KAuSeS (Pmc21, No. 26)
functional: DFT (r2SCAN)
mean bond length at the S site for 2-fold coordination: 2.387 Å